## In2GaAlO4 in P-3m1
DFT-LDA results
unit-cell volume: 95.35 Å³
number of formula units Z: 1

## Ga2SbBi in P-4m2, No. 115
LC-ωPBE results
unit cell volume (Z = 1): 111.9 Å³